Computed values

formula	symmetry	method	remark	total spin moment [μB per formula unit]
monoclinic In3AuCo2Ni4	Pm	HSE06	another spin order may be lower	6.22
orthorhombic VLaO2N	Pna21	r²SCAN	-	0.00